Formula & Symmetry & System & Theory & Result \\
\hline
YMgAu4 & C2/m & (20-1) facet, top layer MgAu2, then YAu2 and, on the other side, top layer YAu2, then MgAu2 & r²SCAN & mean surface energy 1.20 J/m²; mean tensile surface stress averaged over directions 1.8 N/m \\
TiW4 & I4/m & - & r²SCAN & density 16.43 g/cm³; mean distance to the nearest neighbour 2.727 Å; lattice constant a 7.084 Å; lattice constant c 3.155 Å; mean distance from the Ti site to its 8 nearest neighbours 2.762 Å \\